First-principles data

RbK₃(TeO₃)₂ (P321, trigonal) by r²SCAN → minimum Te–O interatomic distance 1.86 Å, minimum K–O interatomic distance 2.72 Å, minimum Rb–O interatomic distance 2.95 Å
VRh₃ (Pm-3m, cubic) by GGA-PBEsol → electron-phonon resistivity at 300 K 10.3 μΩ·cm
Sr₂Pd₂Al (Immm, orthorhombic) by r²SCAN → magnetization M 0.00 μB per atom
BaAu₂SnSi (P4/nmm, tetragonal) by r²SCAN → average volume of barium atoms by Bader partitioning 24.9 Å3, average volume of gold atoms by Bader partitioning 25.8 Å3, average volume of tin atoms by Bader partitioning 24.8 Å3, average volume of silicon atoms by Bader partitioning 16.6 Å3
chromia (Pbca, orthorhombic) by r2SCAN+U → maximum magnetic moment on an individual atom 2.41 μB, volume magnetization μ_0M 0.00 T, E(lowest non-FM order) − E(FM) -30 meV per magnetic atom [experiment: Cr2O3 (corundum, R-3c): ordered moment 2.76 μB (for Cr, extrapolated to 0 K)]
Li₂CuPa₂S₆ (C2/m, monoclinic) by r²SCAN → magnitude of the Pa spin magnetic moment with spin-orbit coupling 0.38 μB
AgNiAuF₆ (P-31c, trigonal) by r2SCAN+U → silver 4d occupation number per atom 9.8, Ag 4d-band center vs. VBM (occupied states) -0.93 eV, nickel 3d occupation number per atom 8.1, Ni 3d-band center vs. VBM (occupied states) -2.78 eV, gold 5d occupation number per atom 8.8, Au 5d-band center vs. VBM (occupied states) -3.77 eV
SrMgPF (P4/nmm, tetragonal) by LDA → electron effective mass m* 0.42 m_0